{"formula": "Fe3Pt4Co", "sg": "No. 139", "xc": "EAM (force field)", "remark": "not the ground state", "volume [Å³/atom]": 13}